Calculated properties

Crystal; Symmetry; Method; ion-clamped dielectric constant (Eg increased to the HSE06 value); Static dielectric constant with the band gap corrected to the HSE06 value
ordered ZnTe0.25Se0.5S0.25; I-42m; PBEsol, with the gap widened to HSE06's; 6.3; 9.7
MgAl2SiN4; I-42m; PBEsol, with the gap widened to HSE06's; 4.1; 8.0
zinc-blende GaP; F-43m; PBEsol, with the gap widened to HSE06's; 9.3; 11.2
stannite CuZn2InS4; I-42m; PBEsol, with the gap widened to HSE06's; 6.2; 9.1